DFT results

Calculations on Ti2Mn3Ru (P63/mmc) with r2SCAN yield a nearest-neighbour Mn–Mn distance of 2.36 Å, a shortest Mn–Ru distance of 2.51 Å and a shortest Ti–Mn distance of 2.86 Å.

Calculations on Rb2SrPu2O7 (I4/mmm) with r2SCAN yield a shortest Pu–O distance of 1.97 Å, a shortest Rb–O distance of 2.85 Å and a shortest Sr–O distance of 2.85 Å.

With r2SCAN, we obtain for Sr2AgZn7 (P-4m2) a nearest-neighbour Zn–Zn distance of 2.55 Å, a shortest Ag–Zn distance of 2.62 Å and a shortest Sr–Zn distance of 3.35 Å.

Calculations on ScZr14Ti (Amm2) with r2SCAN yield a shortest Zr–Ti distance of 2.98 Å, a nearest-neighbour Zr–Zr distance of 3.05 Å and a shortest Sc–Zr distance of 3.11 Å.

With r2SCAN, we obtain for CaIn5Ga (P4/mmm) a shortest In–Ga distance of 2.91 Å, a nearest-neighbour In–In distance of 3.16 Å and a shortest Ca–In distance of 3.30 Å.

With r2SCAN, we obtain for UWB4 (Cmmm) a nearest-neighbour B–B distance of 1.76 Å, a shortest W–B distance of 2.35 Å and a shortest U–B distance of 2.67 Å.

With r2SCAN, we obtain for La3Rh2Ag2Si4 (Immm) a nearest-neighbour Si–Si distance of 2.39 Å, a shortest Rh–Si distance of 2.42 Å, a shortest Ag–Si distance of 2.51 Å and a shortest La–Si distance of 3.22 Å.

Calculations on MnF5 (Pnma) with r2SCAN+U+rVV10 yield a shortest Mn–F distance of 1.69 Å.

Calculations on YCrGeO5 (Pbam) with r2SCAN+U yield a shortest Ge–O distance of 1.75 Å, a shortest Cr–O distance of 1.96 Å and a shortest Y–O distance of 2.28 Å.

Calculations on Y2(SO4)3 (Pbcn) with r2SCAN yield a shortest S–O distance of 1.47 Å and a shortest Y–O distance of 2.22 Å.

Calculations on sodium cyanamide (C2/m) with r2SCAN yield a shortest C–N distance of 1.23 Å and a shortest Na–N distance of 2.40 Å.

Calculations on C8H18N4O4 (P21/c) with r2SCAN+rVV10 yield a shortest C–H distance of 1.09 Å, a shortest O–N distance of 1.23 Å, a nearest-neighbour N–N distance of 1.31 Å and a shortest C–N distance of 1.48 Å.

With r2SCAN, we obtain for BaGeRuO5 (C2/c) a shortest Ge–O distance of 1.76 Å, a shortest Ru–O distance of 1.87 Å and a shortest Ba–O distance of 2.61 Å.

With r2SCAN, we obtain for ErRu2Ge2 (I4/mmm) a shortest Ru–Ge distance of 2.41 Å and a shortest Er–Ru distance of 3.22 Å.

Calculations on NaNb2O4(AsO4) (P21/c) with r2SCAN yield a shortest As–O distance of 1.67 Å, a shortest Nb–O distance of 1.74 Å and a shortest Na–O distance of 2.41 Å.

With r2SCAN+U, we obtain for TlFe(PO4)2 (C2/m) a shortest P–O distance of 1.51 Å, a shortest Fe–O distance of 1.92 Å and a shortest Tl–O distance of 2.13 Å.

Calculations on Cs3Ge2I4Cl3 (Imm2) with r2SCAN+rVV10 yield a shortest Ge–Cl distance of 2.66 Å, a shortest Ge–I distance of 2.83 Å, a shortest Cs–Cl distance of 3.67 Å and a shortest Cs–I distance of 3.77 Å.

With r2SCAN, we obtain for Au4InAl (C2/m) a nearest-neighbour Au–Au distance of 2.69 Å, a shortest Au–Al distance of 2.71 Å and a shortest Au–In distance of 2.90 Å.

Calculations on La2Au7Al12 (P-3) with r2SCAN yield a shortest Au–Al distance of 2.58 Å and a shortest La–Au distance of 3.28 Å.

With r2SCAN+U+rVV10, we obtain for Ag3NiCl8 (C2/m) a shortest Ni–Cl distance of 2.40 Å and a shortest Ag–Cl distance of 2.44 Å.

With r2SCAN+rVV10, we obtain for CaNi (P63/mmc) a nearest-neighbour Ni–Ni distance of 2.26 Å and a shortest Ca–Ni distance of 2.95 Å.

Calculations on C14H17ClN2OS2 (P-1) with r2SCAN+rVV10 yield a shortest C–Cl distance of 1.74 Å.

Calculations on Co4Pd3 (I4/mmm) with r2SCAN yield a nearest-neighbour Co–Co distance of 2.44 Å, a shortest Co–Pd distance of 2.63 Å and a nearest-neighbour Pd–Pd distance of 2.64 Å.

With r2SCAN, we obtain for LiMgPtGe (F-43m) a shortest Li–Ge distance of 2.68 Å, a shortest Li–Mg distance of 2.68 Å and a shortest Mg–Pt distance of 2.68 Å.

Calculations on Cs2HgHfCl6 (R-3m) with r2SCAN+rVV10 yield a shortest Hf–Cl distance of 2.45 Å, a shortest Hg–Cl distance of 3.57 Å and a shortest Cs–Cl distance of 3.60 Å.

Calculations on Au3Ga2Al (Pmmn) with r2SCAN yield a shortest Au–Al distance of 2.55 Å and a shortest Au–Ga distance of 2.58 Å.

With r2SCAN+rVV10, we obtain for SrCa2AgN (P4/mmm) a shortest Ca–N distance of 2.42 Å, a shortest Sr–N distance of 2.62 Å and a shortest Sr–Ag distance of 3.42 Å.

Calculations on NaCu2O2 (Pnma) with r2SCAN yield a shortest Cu–O distance of 1.83 Å and a shortest Na–O distance of 2.30 Å.

Calculations on K2SbCl5 (P21/c) with r2SCAN+rVV10 yield a shortest Sb–Cl distance of 2.41 Å and a shortest K–Cl distance of 3.11 Å.

With r2SCAN+rVV10, we obtain for C11H13N5O5 (P1) a shortest H–O distance of 0.98 Å, a shortest H–N distance of 1.02 Å, a shortest C–H distance of 1.08 Å, a shortest C–O distance of 1.23 Å, a shortest C–N distance of 1.30 Å and a nearest-neighbour C–C distance of 1.40 Å.

With r2SCAN+rVV10, we obtain for Rb2Cu2PuSe4 (C2/m) a shortest Cu–Se distance of 2.44 Å, a shortest Pu–Se distance of 2.83 Å and a shortest Rb–Se distance of 3.39 Å.

Calculations on BaU2B2O10 (C2/m) with r2SCAN yield a shortest B–O distance of 1.34 Å, a shortest U–O distance of 1.82 Å and a shortest Ba–O distance of 2.58 Å.